Formula, Symmetry, Functional, Result
ZrMn4P2, No. 136, r2SCAN meta-GGA, net magnetic moment μ 0.00 Bohr magnetons per atom
Ti3AlN, No. 12, r2SCAN meta-GGA, C_abs/V of a small sphere in water (400–700 nm) 15 μm²/μm³; C_abs/V of a small sphere in water (700–1350 nm) 5.1 μm²/μm³